Simulation summary

Crystal  Symmetry  Functional  Remark  Total magnetic moment per formula unit [μB]
PuScCl6  #12  r2SCAN+rVV10  -  5.00
RhLa3C4  #71  r2SCAN+rVV10  -  0.00
Heusler VCo2Si  -  WC  -  2.76
PrGa2  P6/mmm  PBE  4f moments left out  0.00
Ba2FeSe3  Pnma  r2SCAN+rVV10  -  0.00
TiCo3  R-3m  PBEsol  -  2.71
LaCuO3  R-3c  PBEsol  -  0.00
gadolinium oxyorthosilicate  #14  r2SCAN  -  0.00
YLaCl6  #2  r2SCAN  -  0.00
potassium dicyanamide  #1  r2SCAN  -  0.00
NaScNp2O8  Cmmm  r2SCAN  -  0.00
CdHg4Se5  #119  r2SCAN+rVV10  -  0.00
elpasolite CrNaK2F6  -  r2SCAN+U  the magnetic order is undecided  3.0
Bi10Te3  #166  HSE06+D3  -  0.00
tantalum diselenide  #42  r2SCAN+rVV10  -  0.00
Fe2Sr2O5  #69  r2SCAN+U  -  0.00
Ni2NF  R3m  r2SCAN  another spin order may be lower  0.86
Sr2NiF6  P-3m1  r2SCAN  another spin order may be lower  2.00
Ni2VZrGe4  #99  r2SCAN+rVV10  another spin order may be lower  1.70
LiCaH3  I4/mcm  r2SCAN  -  0.00
Rh2BeTe  P4/nmm  PBE  -  0.00
Os3Cr  #194  r2SCAN  -  0.00
Ga8NiSc2  #123  PBE  -  0.00
WV3S4Se4  #187  PBE+D3(BJ)  another spin order may be lower  2.46